Calculated properties

r2SCAN + spin-orbit coupling predicts that monoclinic Bi4CaS7 (Cm, monoclinic) (remark: The undoped crystal's own electrons and holes change the coefficient by 10 μV/K or more up to 10¹⁹ per cm³ at 900 K, and the second set's often at heavier doping and lower temperature too. Those values, of which some even have their sign reversed, hang on the gap, and on giving electrons and holes the same relaxation time. r2SCAN usually makes a gap too narrow. HSE06 gives these bands a gap of 1.00 eV) has an intrinsic charge-carrier density (ni, 600 K) of 3.6e+16 per cm³ and an intrinsic charge-carrier density (ni, 900 K) of 9.4e+17 per cm³.

r2SCAN + spin-orbit coupling gives Rb3BAs2 (C2/c) an intrinsic charge-carrier density (ni, 900 K) of 2.2e+15 per cm³.

HSE06 + spin-orbit coupling gives wurtzite InSb (P63mc) an intrinsic charge-carrier density (ni, 300 K) of 3.4e+16 per cm³, an intrinsic charge-carrier density (ni, 600 K) of 4.4e+17 per cm³ and an intrinsic charge-carrier density (ni, 900 K) of 1.6e+18 per cm³.

r2SCAN + spin-orbit coupling predicts that HgCd2O3 (Imm2) (remark: The undoped crystal's own electrons and holes change the coefficient by 10 μV/K or more up to 10²⁰ per cm³ at 300 K, up to 10²⁰ at 600 K and up to 10²¹ at 900 K, and the second set's often at heavier doping and lower temperature too. Those values, of which some even have their sign reversed, hang on the gap, and on giving electrons and holes the same relaxation time. r2SCAN usually makes a gap too narrow. HSE06 gives these bands a gap of 0.29 eV) has an intrinsic charge-carrier density (ni, 300 K) of 9.7e+18 per cm³, an intrinsic charge-carrier density (ni, 600 K) of 3.8e+19 per cm³ and an intrinsic charge-carrier density (ni, 900 K) of 7.8e+19 per cm³.

HSE06 + spin-orbit coupling gives rhombohedral CdInSbSe (R3m, rhombohedral) an intrinsic charge-carrier density (ni, 300 K) of 2.7e+16 per cm³, an intrinsic charge-carrier density (ni, 600 K) of 6.1e+17 per cm³ and an intrinsic charge-carrier density (ni, 900 K) of 2.5e+18 per cm³.

r2SCAN + spin-orbit coupling predicts that wurtzite-stannite Cu2GeHgS4 (Pmn21, orthorhombic) (remark: The undoped crystal's own electrons and holes change the coefficient by 10 μV/K or more up to 10¹⁹ per cm³ at 600 K and up to 10²⁰ at 900 K, and the second set's often at heavier doping and lower temperature too. Those values, of which some even have their sign reversed, hang on the gap, and on giving electrons and holes the same relaxation time. r2SCAN usually makes a gap too narrow. HSE06 gives these bands a gap of 1.18 eV) has an intrinsic charge-carrier density (ni, 300 K) of 6.5e+15 per cm³, an intrinsic charge-carrier density (ni, 600 K) of 6.8e+17 per cm³ and an intrinsic charge-carrier density (ni, 900 K) of 4.4e+18 per cm³.

HSE06 + spin-orbit coupling predicts that trigonal AlSiTe3 (P-31m, trigonal) has an intrinsic charge-carrier density (ni, 900 K) of 1.4e+16 per cm³.

r2SCAN + spin-orbit coupling gives CuSbAs2 (I-42d) (remark: The undoped crystal's own electrons and holes change the coefficient by 10 μV/K or more up to 10²⁰ per cm³ at 300 K, up to 10²⁰ at 600 K and up to 10²¹ at 900 K, and the second set's often at heavier doping and lower temperature too. Those values hang on the overlap, and on giving electrons and holes the same relaxation time. r2SCAN can close a real gap. HSE06 gives these bands no gap) an intrinsic charge-carrier density (ni, 300 K) of 1.6e+20 per cm³, an intrinsic charge-carrier density (ni, 600 K) of 2e+20 per cm³ and an intrinsic charge-carrier density (ni, 900 K) of 2.7e+20 per cm³.

r2SCAN + spin-orbit coupling gives orthorhombic As2CaSrZn (Cmc21, orthorhombic) (remark: The undoped crystal's own electrons and holes change the coefficient by 10 μV/K or more up to 10¹⁸ per cm³ at 900 K, and the second set's often at heavier doping and lower temperature too. Those values hang on the gap, and on giving electrons and holes the same relaxation time. r2SCAN usually makes a gap too narrow. HSE06 gives these bands a gap of 1.24 eV) an intrinsic charge-carrier density (ni, 600 K) of 2.2e+15 per cm³ and an intrinsic charge-carrier density (ni, 900 K) of 1.1e+17 per cm³.

r2SCAN + spin-orbit coupling predicts that Sr4Sn4O11 (Pm) (remark: The undoped crystal's own electrons and holes change the coefficient by 10 μV/K or more up to 10¹⁹ per cm³ at 600 K and up to 10²⁰ at 900 K, and the second set's often at heavier doping and lower temperature too. Those values, of which some even have their sign reversed, hang on the gap, and on giving electrons and holes the same relaxation time. r2SCAN usually makes a gap too narrow. HSE06 gives these bands a gap of 0.64 eV) has an intrinsic charge-carrier density (ni, 300 K) of 4.3e+16 per cm³, an intrinsic charge-carrier density (ni, 600 K) of 2.4e+18 per cm³ and an intrinsic charge-carrier density (ni, 900 K) of 1.2e+19 per cm³.

r2SCAN + spin-orbit coupling predicts that tetragonal Al3CuP2Se2 (P-4m2, tetragonal) (remark: The undoped crystal's own electrons and holes change the coefficient by 10 μV/K or more up to 10¹⁸ per cm³ at 900 K, and the second set's often at heavier doping and lower temperature too. Those values hang on the gap, and on giving electrons and holes the same relaxation time. r2SCAN usually makes a gap too narrow. HSE06 gives these bands a gap of 1.87 eV) has an intrinsic charge-carrier density (ni, 600 K) of 1.9e+15 per cm³ and an intrinsic charge-carrier density (ni, 900 K) of 1.7e+17 per cm³.

HSE06 + spin-orbit coupling gives hexagonal AgCaP (P-62m, hexagonal) an intrinsic charge-carrier density (ni, 300 K) of 3.2e+16 per cm³, an intrinsic charge-carrier density (ni, 600 K) of 5.7e+17 per cm³ and an intrinsic charge-carrier density (ni, 900 K) of 2.1e+18 per cm³.

HSE06 + spin-orbit coupling gives triclinic AgBSe2 (P-1, triclinic) an intrinsic charge-carrier density (ni, 900 K) of 2.7e+15 per cm³.

r2SCAN + spin-orbit coupling predicts that Sr3Ga2As4 (C2/c) has an intrinsic charge-carrier density (ni, 600 K) of 1.2e+15 per cm³ and an intrinsic charge-carrier density (ni, 900 K) of 9.7e+16 per cm³.

r2SCAN + spin-orbit coupling gives grumiplucite (Bi2HgS4) (C2/m) (remark: The undoped crystal's own electrons and holes change the coefficient by 10 μV/K or more up to 10¹⁸ per cm³ at 900 K, and the second set's often at heavier doping and lower temperature too. Those values hang on the gap, and on giving electrons and holes the same relaxation time. r2SCAN usually makes a gap too narrow. HSE06 gives these bands a gap of 1.35 eV) an intrinsic charge-carrier density (ni, 600 K) of 2.6e+15 per cm³ and an intrinsic charge-carrier density (ni, 900 K) of 1.9e+17 per cm³.

r2SCAN + spin-orbit coupling gives triclinic AgInS5Zn3 (P1, triclinic) an intrinsic charge-carrier density (ni, 900 K) of 9.9e+14 per cm³.

r2SCAN + spin-orbit coupling predicts that monoclinic ordered AuTe0.5S0.5 (Cm, monoclinic) (remark: The undoped crystal's own electrons and holes change the coefficient by 10 μV/K or more up to 10²⁰ per cm³ at 300 K, up to 10²¹ at 600 K and up to 10²¹ at 900 K, and the second set's often at heavier doping and lower temperature too. Those values, of which some even have their sign reversed, hang on the overlap, and on giving electrons and holes the same relaxation time. r2SCAN can close a real gap. HSE06 gives these bands no gap) has an intrinsic charge-carrier density (ni, 300 K) of 1.4e+20 per cm³, an intrinsic charge-carrier density (ni, 600 K) of 1.8e+20 per cm³ and an intrinsic charge-carrier density (ni, 900 K) of 2.3e+20 per cm³.